Simulation summary

At the DFT-r2SCAN level, AgInGeSe4 [I-4] shows a r2SCAN electronic dielectric constant of 7.64.
At the DFT-r2SCAN level, LaF$_{3}$ (lanthanum fluoride) [P6$_{3}$/m, No. 176] shows a r2SCAN electronic dielectric constant of 2.41.
According to DFT-r2SCAN, Mg$_{2}$Sb$_{3}$(BF$_{4}$)$_{4}$F$_{9}$ [P1, No. 1] has a r2SCAN electronic dielectric constant of 2.22.
According to DFT-r2SCAN, Rb$_{3}$Sc$_{3}$Te$_{2}$Se$_{4}$ [P-3m1, No. 164] has a r2SCAN electronic dielectric constant of 6.37.
At the DFT-r2SCAN level, Cu$_{6}$Zn$_{3}$Sn$_{3}$Se$_{4}$S$_{8}$ [Cm, No. 8] shows a r2SCAN electronic dielectric constant of 10.84.